r²SCAN gives MoCu₃AsSe₃ [R3m] (elements: metals) (remark: another defect is cheaper) a lowest formation energy of an AB + BA antisite defect pair of 2.58 eV.
r²SCAN gives ordered Sc₀.₂₅Ga₀.₇₅N [Cm] a lowest formation energy of an AB + BA antisite defect pair of -0.42 eV.
r²SCAN gives Ti4MoN4 [I4/m] a lowest formation energy of an AB + BA antisite defect pair of 1.26 eV.
r²SCAN predicts that Cu₂BaGeS₄ [P3₁21] (remark: another defect is cheaper) has a lowest formation energy of an AB + BA antisite defect pair of 2.52 eV.
r²SCAN gives CoY₂Ge₄ [Amm2] a lowest formation energy of an AB + BA antisite defect pair of 0.99 eV.
r²SCAN predicts that PtCuKS₃ [P3̄1m] (elements: metals) has a lowest formation energy of an AB + BA antisite defect pair of 2.43 eV.
LDA predicts that Pd₆LaSi₄ [P6̄m2] (elements: metals) has a lowest formation energy of an AB + BA antisite defect pair of 1.31 eV.
r²SCAN predicts that GaRh3Se6 [I41/amd] (elements: metals) has a lowest formation energy of an AB + BA antisite defect pair of 0.92 eV.
r²SCAN+rVV10 gives Rh₂KSb₂ [Pnma] (remark: another defect is cheaper) a lowest formation energy of an AB + BA antisite defect pair of 2.70 eV.
r²SCAN gives Mn₃W₂Si [P6₃/mmc] a lowest formation energy of an AB + BA antisite defect pair of 0.56 eV.